First-principles data

* orthorhombic Ru2CdAl3 (space group Cmmm, No. 65): HSE06 electronic DOS in a window of about ±0.2 eV centered on the Fermi energy 0.255 states/eV per atom
* Ti4Pt3Cu (space group Pmmm): optB88-vdW electronic DOS in a window of about ±0.2 eV centered on the Fermi energy 1.105 states/eV per atom